{"compound": "Zr3Gd4O12", "space_group": "P-1", "method": "DFT (r2SCAN)", "specific heat at 300 K [J/(g K)]": 0.350}
{"compound": "2H-CuAlO2", "space_group": "P63/mmc", "method": "DFT (r2SCAN)", "specific heat at 300 K [J/(g K)]": 0.580}
{"compound": "Mg2C3 (dimagnesium tricarbide)", "space_group": "Pnnm", "method": "DFT (r2SCAN)", "specific heat at 300 K [J/(g K)]": 0.997}
{"compound": "CuCaP", "space_group": "P63/mmc", "method": "DFT (r2SCAN)", "specific heat at 300 K [J/(g K)]": 0.523}
{"compound": "ordered Mg0.5Hg0.5S", "space_group": "P3m1", "method": "DFT (r2SCAN)", "specific heat at 300 K [J/(g K)]": 0.316}